Computed values

crystal, space group, method, Eg (r2SCAN+SOC) [eV]
MgInCl3, "Pnma, #62", r2SCAN+SOC, 2.27
KCu(SO4)2, "P-1, #2", r2SCAN+SOC, 1.04
KNaPo, Pnma, r2SCAN+SOC, 1.24
Sr2(BO3)Br, "P-3m1, #164", r2SCAN+SOC, 3.79
Cs2KAgO2, "Pnnm, #58", r2SCAN+SOC, 2.25
C12H17NO3, "P-1, #2", r2SCAN+SOC, 4.05
SrLa2WO7, "P21/c, #14", r2SCAN+SOC, 3.43